{"formula": "Ca2Pt4GeSb3", "sg": "P-4m2, no. 115", "xc": "r2SCAN", "cell volume V (Z = 1) [Å³]": 217.0}
{"formula": "Na4MgSi2Se6", "sg": "C2, no. 5", "xc": "HSE06", "volume of the conventional unit cell (Z = 2) [Å³]": 617.1, "volume per atom [Å³]": 23.73}
{"formula": "Sr2MgZn", "sg": "P4mm, no. 99", "xc": "HSE06", "cell volume V [Å³]": 140.0, "number of atoms in the cell": 4, "volume per atom [Å³]": 35.00}
{"formula": "Sr3Pb5TeBr14", "sg": "Imm2", "xc": "r2SCAN", "cell volume V [Å³]": 1467, "number of atoms in the cell": 46}